Computed values

(310) Y₂Cu₂Ag surface (P4/mbm)
functional: r2SCAN+rVV10
surface energy γ: 1.4 J/m²

(111) FeRh₃Al₄ surface (P4/mmm)
functional: r2SCAN
surface energy γ: 2.3 J/m²